Simulation summary

The (001) surface of CuMg6ZnO8 (space group P4/mmm) (ending in CuMgO2 over Mg2O2 and, on the other side, ending in Mg2O2 over MgZnO2) was studied in r2SCAN, where its mean surface energy equals 1.01 J/m² and its mean tensile surface stress averaged over directions equals 4.7 N/m.
The (100) surface of Ba19In9N9 (space group C2/m) (ending in 2 Ba over N and, on the other side, ending in Ba over In) was studied in r2SCAN+rVV10, where its mean surface energy equals 0.62 J/m² and its mean tensile surface stress averaged over directions equals 0.4 N/m.
Within r2SCAN, the (110) AgMgO$_{2}$ surface (space group Cmmm) (O-terminated, with AgMg beneath) is found to have a mean surface energy of 1.06 J/m² and a mean tensile surface stress averaged over directions of -0.2 N/m.
Within r2SCAN, the (111) B2 GdCu surface (Cu-terminated, with Gd beneath and, on the other side, Gd-terminated, with Cu beneath) is found to have a mean surface energy of 1.25 J/m² and a mean tensile surface stress averaged over directions of 1.3 N/m.
Within r2SCAN+rVV10, the (110) surface of Hg4TeSeS2 (space group I-42m) (ending in Hg over 2 S and, on the other side, ending in Hg2TeSe over Hg) is found to have a mean surface energy of 0.30 J/m² and a mean tensile surface stress averaged over directions of 0.3 N/m.
The (100) surface of Ti4Ir2O (space group Fd-3m) (ending in Ti over 2 Ir and, on the other side, ending in 4 Ti over Ti) was studied in r2SCAN, where its mean surface energy equals 2.36 J/m² and its mean tensile surface stress averaged over directions equals 1.6 N/m.
Within r2SCAN, the (001) Pd$_{5}$AlGe surface (space group P4/mmm) (Ge-terminated, with 2 Pd beneath and, on the other side, terminated by 2 Pd, with PdAl beneath) is found to have a mean surface energy of 1.73 J/m² and a mean tensile surface stress averaged over directions of 1.3 N/m.
Within r2SCAN, the (011) surface of Ti4GeSi7 (space group I212121) (ending in TiSi2 over TiGeSi and, on the other side, ending in TiSi2 over TiSi2 and TiGeSi) is found to have a mean surface energy of 1.96 J/m² and a mean tensile surface stress averaged over directions of 1.8 N/m.
the (100) Sr$_{6}$Sc$_{2}$Al$_{4}$O$_{15}$ surface (space group C2) (O-terminated, with O and Al beneath and, on the other side, O-terminated, with O and SrScO beneath) was studied in r2SCAN, where its mean surface energy equals 1.31 J/m², its filled surface states above valence top equals 0.97 eV, its empty surface states below conduction bottom equals 0.42 eV and its mean tensile surface stress averaged over directions equals 0.6 N/m.
Within r2SCAN, the (100) surface of YMgCu4 (space group F-43m) (ending in Y over 2 Cu and, on the other side, ending in 2 Cu over Mg) is found to have a mean surface energy of 1.51 J/m² and a mean tensile surface stress averaged over directions of 1.6 N/m.
the (010) EuNiSi$_{2}$ surface (space group Cmcm) (terminated by half a plane of Eu, with Ni beneath and, on the other side, terminated by half a plane of Eu, with Si beneath) was studied in r2SCAN, where its mean surface energy equals 1.58 J/m² and its mean tensile surface stress averaged over directions equals 1.0 N/m.
Within r2SCAN, the (110) Cu$_{2}$In$_{2}$SeS$_{3}$ surface (space group C2) (S-terminated, with In beneath and, on the other side, Cu-terminated, with S beneath) is found to have a mean surface energy of 0.52 J/m² and a mean tensile surface stress averaged over directions of -0.2 N/m.
Within r2SCAN+rVV10, the (110) Ga$_{2}$Te$_{3}$ surface (space group Cc) (Te-terminated, with Te and Ga beneath and, on the other side, Te-terminated, with Ga beneath) is found to have a mean surface energy of 0.52 J/m² and a mean tensile surface stress averaged over directions of 0.3 N/m.
Within r2SCAN, the (011) surface of MgZr3PdPt2Al2 (space group Amm2) (ending in Mg over Pt and, on the other side, ending in ZrAl over Pd) is found to have a mean surface energy of 1.77 J/m² and a mean tensile surface stress averaged over directions of 1.9 N/m.
the (001) Sm$_{3}$Tl$_{5}$ surface (space group Cmcm) (SmTl$_{3}$-terminated, with Tl beneath and, on the other side, Tl-terminated, with 2 Sm beneath) was studied in r2SCAN, where its mean surface energy equals 0.87 J/m² and its mean tensile surface stress averaged over directions equals 1.3 N/m.
the (102) Ru$_{2}$Ge$_{3}$ surface (space group P$\bar{4}$c2) (Ge-terminated, with Ge and Ge beneath and, on the other side, Ge-terminated, with Ge and 2 Ru beneath) was studied in r2SCAN, where its mean surface energy equals 1.55 J/m² and its mean tensile surface stress averaged over directions equals 1.2 N/m.